Formula, Space group, Case, Theory, Result
Ag2CuAsSe4, I-4, "(110) surface, ending in Se over AgAs and, on the other side, ending in Se over AgCu", r²SCAN+rVV10, average surface energy of the two slab faces 0.46 J m-2; mean direction-averaged surface stress (tensile positive) 0.7 N/m
Cu2Al2Te3S, C2, "(11-1) surface, ending in Al over Te and, on the other side, ending in CuAlTeS over Cu", r²SCAN+rVV10, average surface energy of the two slab faces 0.54 J m-2; E_CBM − ESS (lowest unoccupied surface state) 0.34 eV; mean direction-averaged surface stress (tensile positive) 0.5 N/m
B2 MnNi(111), -, "top layer Ni, then Mn and, on the other side, top layer Mn, then Ni", r2SCAN meta-GGA, average surface energy of the two slab faces 2.28 J m-2; mean direction-averaged surface stress (tensile positive) 2.4 N/m
D022 NbAl3, I4/mmm, "(001) surface, ending in NbAl over 2 Al and, on the other side, ending in 2 Al over NbAl", r2SCAN meta-GGA, average surface energy of the two slab faces 2.26 J m-2; mean direction-averaged surface stress (tensile positive) 1.7 N/m
Ce2WC2(101), "P42/mnm, no. 136", "top layer Ce, then C and, on the other side, top layer W, then CeC", r2SCAN meta-GGA, average surface energy of the two slab faces 1.70 J m-2; mean direction-averaged surface stress (tensile positive) 0.9 N/m
TaWO5, C2/c, "(11-2) surface, ending in O over O, O and Ta2W2O4", r²SCAN+U, average surface energy of the two slab faces 0.79 J m-2; energy of occupied surface states above the valence band maximum 1.02 eV; mean direction-averaged surface stress (tensile positive) 2.6 N/m
LaMn2Si2B(001), "P4/mmm, no. 123", "top layer Si, then Mn2B and, on the other side, top layer La, then Si", r2SCAN meta-GGA, average surface energy of the two slab faces 1.51 J m-2; mean direction-averaged surface stress (tensile positive) 1.0 N/m
Pd5AlSi(101), "P4/mmm, no. 123", "top layer Pd, then Pd and Pd and, on the other side, top layer Pd, then Pd and AlSi", r2SCAN meta-GGA, average surface energy of the two slab faces 1.60 J m-2; mean direction-averaged surface stress (tensile positive) 1.9 N/m